First-principles data

formula, space group, system, theory, electronic specific-heat coefficient γ [mJ/(mol K²)]
HfIrCoAl (110) surface, "F-43m, cubic", 6.5 Å film, PBEsol+DMFT, 8.364
TaVGa2, "Amm2, orthorhombic", -0.8% biaxial strain in the (001) plane, PBEsol+DMFT, 3.728